Calculated properties

* NaMoO$_2$ in R-3m: r²SCAN unit cell volume (hexagonal axes) 123.3 Å³, number of formula units Z 3
* ZrPtSTeSe2 in Cm: rVV10 unit cell volume 582.0 Å³, number of atoms in the cell 24
* Ba$_2$I$_3$Br in P-3m1: LDA unit cell volume 215.3 Å³, number of formula units Z 1
* Gd$_3$Ag$_4$Si$_6$ in I4/mmm: PBE+U unit cell volume (26 atoms) 506.2 Å³, volume per atom 19.47 Å³
* KLuS2 in R-3m: r²SCAN unit cell volume (hexagonal axes, 12 atoms) 297.4 Å³, volume per atom 24.78 Å³
* Ge$_3$AsTe$_6$ in P2$_1$/m: r2SCAN+D4 unit cell volume (20 atoms) 584.2 Å³
* Nb$_3$W$_5$ in Pmm2: HSE06 unit cell volume 133.8 Å³, number of atoms in the cell 8
* Fe$_3$GaO$_6$ in Pna2$_1$: HSE06 unit cell volume 421.2 Å³, number of atoms in the cell 40
* Ra$_2$BaSr$_3$Se$_6$ in Cm: PET-MAD-S 1.6 (machine-learned potential) unit cell volume 833.1 Å³, number of formula units Z 2
* CaY$_3$Al$_8$ in R3m: MACE-MPA-0 (machine-learned potential) unit cell volume (hexagonal axes) 738.2 Å³, number of atoms in the cell 36
* CdGa2SiAs4 in I-42m: r²SCAN unit cell volume 373.9 Å³, number of formula units Z 2, volume per atom 23.37 Å³
* Y4Ni3PtSb4 in P-43m: GGA-PBE unit cell volume 266.4 Å³, number of atoms in the cell 12, volume per atom 22.20 Å³
* GaAlP$_2$ in P-4m2: rev-vdW-DF2 unit cell volume 83.25 Å³, number of formula units Z 1
* tantalum(V) nitride in Cmcm: revTPSS unit cell volume (Z = 4) 410.6 Å³
* Re$_2$BeSi$_3$ in P3$_1$12: r²SCAN unit cell volume 220.3 Å³, number of atoms in the cell 18
* RuBi$_2$ in Pnnm: r²SCAN unit cell volume 144.7 Å³, number of formula units Z 2